Computed values

When YNi4B (P6/mmm) is calculated with r²SCAN+rVV10, the magnetic moment per formula unit is 0.00 μB.